Calculated properties

Calculations on Mg on Ti's site next to interstitial H in anatase TiO2 (I41/amd) with r2SCAN (remark: the host may rearrange around Mg_Ti–H_i(+2); the host may rearrange around Mg_Ti(+1)) yield a binding energy (positive if they attract) (Mg_Ti(+1) + H_i(+1) → Mg_Ti–H_i(+2)) of 0.17 eV.